Calculated properties

According to r2SCAN, the (01-1) facet of triclinic MoBa2O5 (space group No. 1) (terminated by O (out of BaO) over O, MoO, Ba (out of BaO) and O, from the bulk band edges) has a surface electron affinity of 2.64 eV.
At the r2SCAN level, rhombohedral SrPbB2O6 (space group No. 148) shows a net moment of 0.00 μB/atom.
At the r2SCAN level, monoclinic KHC3O2 (space group No. 14) shows an electrons per atom (filled shells, K 3p) of 6.0, a band centre from the valence band top (filled shells, K 3p) of -12.17 eV, an electrons per atom (filled shells, H 1s) of 0.7, a band centre from the valence band top (filled shells, H 1s) of -5.90 eV, an electrons per atom (filled shells, C 2p) of 2.5 and a band centre from the valence band top (filled shells, C 2p) of -5.30 eV.
According to r2SCAN, the (001) surface of CoSc5S4 (space group I4/m) (remark: on (001), next to Co and Sc) has an energy of NH3's fragments side by side in r2SCAN of -2.37 eV.
At the r²SCAN+rVV10 level, amorphous Ge26Si25Ag12Se37 (remark: a learned potential made the glass) shows a density of 4.763 g/cm³, a Young's modulus of 45.540 GPa, a mean coordination of 3.710, a mean bond length of 2.503 Å and a formation energy of -0.035 eV/atom.
At the r2SCAN level, orthorhombic Ir3Rh2Cr3 (space group No. 71) shows a computed band gap of 0.00 eV.
At the r²SCAN+rVV10, without spin-orbit coupling, over all directions level, trigonal lithium hexafluorostannate (space group No. 162) shows a mean electron mass of 0.80 m_e.
At the r2SCAN level, orthorhombic Ni4Hf3P4 (space group No. 71) shows a plasma frequency of 2.58 eV, a rms Fermi velocity of 3.32 ×10⁵ m/s, a resistivity times mean free path of 26.5 ×10⁻¹⁶ Ω m², a lowest plasma frequency of 2.16 eV, a highest plasma frequency of 2.97 eV and a resistivity times mean free path along best axis of 20.2 ×10⁻¹⁶ Ω m².
At the r²SCAN+U shifted to the HSE06 gap level, MnMoF6 (space group R-3) shows a refractive index at long wavelengths of 1.60, an electronic permittivity of 2.58, a refractive index at 589 nm of 1.64, a birefringence at long wavelengths of 0.023, a birefringence at 589 nm of 0.033 and an onset of direct absorption at 1 per μm of 2.39 eV.
At the r²SCAN+rVV10 level, tetragonal Sc2RaO2 (space group No. 139) shows a density of 4.67 g/cm³, an energy above competing phases of 193 meV/atom, a cohesive energy of 5.58 eV/atom and a states at Fermi level of 0.29 per eV per atom.
According to SOGGA, the neutral Li interstitial in trigonal Pt2Sn2TiSe10 (space group No. 156) (supercell size: 45 atoms, reference: pure elements) (remark: doubtful: it includes the strain energy of another functional's geometry) has a defect formation energy of -1.61 eV.
According to SevenNet-l3i5+D3(BJ) (machine-learned potential), monoclinic K2Ge2Br4ICl (space group No. 6) (remark: without LO-TO splitting) has a top optical phonon of 269 cm-1.
According to r²SCAN+rVV10, trigonal ordered Ba0.25Sr0.75Cu (space group No. 156) has an elastic constant (C11) of 52.6 GPa, an elastic constant (C12) of 21.4 GPa, an elastic constant (C13) of 11.1 GPa, an elastic constant (C33) of 34.0 GPa and an elastic constant (C44) of 5.4 GPa.
At the PET-MAD-S 1.6 (machine-learned potential) level, orthorhombic TaTiZr4N6 (space group No. 38) shows a bulk modulus of 238 GPa.
According to r²SCAN+rVV10, C2H10Ce2F10N2 (space group C2/c) has a hydrostatic bulk modulus of 52.0 GPa.
At the r²SCAN+rVV10 shifted to the HSE06 gap level, tetragonal SnRbCsCl4 (space group No. 107) shows a computed onset above band gap of 0.00 eV, an onset of direct absorption at 10 per μm of 2.19 eV, a direct absorption at 589 nm of 3.7 per μm and an efficiency of an ideal solar cell 0.5 μm thick by direct absorption of 21.1 %.
According to r2SCAN, cubic Ni7Hf (space group No. 225) has an electrons per atom (filled shells, Hf 5d) of 3.4, a band centre from the Fermi level (filled shells, Hf 5d) of -3.53 eV, an electrons per atom (filled shells, Ni 3d) of 8.8 and a band centre from the Fermi level (filled shells, Ni 3d) of -2.13 eV.
At the HSE06 level, cubic dicopper selenide (space group No. 224) shows a lowest optical phonon at the zone centre (negative if imaginary) of 31.89 cm⁻¹.
At the HSE06 level, monoclinic MnP4O12 (space group No. 14) shows a sizes of the largest moments within atomic spheres (Mn) of 2.56 μB.
According to r²SCAN+U and HSE06, Zn2V3O8 (space group P1) has a strongest infrared line of 272 cm-1, a strongest infrared line's intensity of 1204 km/mol, a total infrared intensity of 14561 km/mol and a highest polar longitudinal frequency of 831 cm-1.
According to r2SCAN, orthorhombic RhZr3N (space group No. 63) has an interband ε2 (3 eV) of 11 and an interband ε2 (5 eV) of 9.6.
According to r²SCAN+rVV10, WB(001) [I4_1/amd]/Dy(0001) [P6_3/mmc] has a work of separation of 3.92 J/m², a shortest distance across of 2.41 Å and a contact potential of 1.29 eV.
At the r²SCAN + SOC level, rhombohedral VMn3Se8 (space group No. 166) shows an orbital moments (spins along c, V) of -0.033 μB and an orbital moments (spins along a, V) of -0.038 μB.
According to r²SCAN + SOC, monoclinic RbBa2N15 (space group No. 13) has a valence spin splitting of 0.00 meV, a valence spin splitting coefficient α of 0.00 eV Å, a conduction spin splitting of 0.00 meV and a conduction spin splitting coefficient α of 0.00 eV Å.
According to r²SCAN+rVV10, monoclinic Pa2Li3NaTe6 (space group No. 12) has a net moment of 0.00 μB/atom.
At the r²SCAN+rVV10 level, monoclinic Ir2Ni2S5 (space group No. 8) shows a largest atomic moment of 0.98 μB, a magnetisation of 0.00 T and a size of the spin polarisation at Fermi level of 0.00 %.
According to HSE06 + SOC, holes in hexagonal GaTe (space group P63/mmc) has a Seebeck coefficient at 600 K (doping 1e+18 per cm³) of 450 μV/K, a Seebeck coefficient at 600 K (doping 1e+19 per cm³) of 258 μV/K and a Seebeck coefficient at 600 K (doping 1e+20 per cm³) of 99 μV/K.
According to HSE06, ZrPd2Ga (space group Fm-3m) has a lowest optical phonon at the zone centre (negative if imaginary) of 60.84 cm⁻¹.
At the r²SCAN with HSE06 band edges level, Fe on Bi's site in LaBiO4 (space group C2/c) (remark: further charges may be stable) shows a transition level above valence band (0/-1) of 2.29 eV, a transition level below conduction band (0/-1) of 0.16 eV, a transition level above valence band (-1/-3) of 2.33 eV and a transition level below conduction band (-1/-3) of 0.13 eV.
According to PBEsol+D3, trigonal PbCsO6I (space group No. 149) (remark: doubtful) has a hole mass (harmonic mean over directions) of 4.435 m_e.
According to r2SCAN, Na3SiO3(OH)·H2O (space group P21/c) has an elastic constant (C44) of 25.6 GPa, an elastic constant (C55) of 24.6 GPa, an elastic constant (C66) of 37.3 GPa, an elastic constant (C15) of 4.7 GPa, an elastic constant (C25) of 1.8 GPa and an elastic constant (C35) of -3.7 GPa.
According to HSE06, a Mo self-interstitial in beta-magnesium molybdate has a transition level above valence band (+5/+4) of 0.80 eV, a transition level below conduction band (+5/+4) of 4.39 eV, a transition level above valence band (+4/+3) of 1.46 eV and a transition level below conduction band (+4/+3) of 3.73 eV.